Computed values

PBEsol predicts that La6In2NO (space group Fm-3m, No. 225) (remark: doubtful) has a density of states within about 0.2 eV of the Fermi level of 0.532 states/eV per atom. r²SCAN predicts that Cd2SeTe (space group Pmmn, No. 59) has a density of states within about 0.2 eV of the Fermi level of 0.215 states/eV per atom.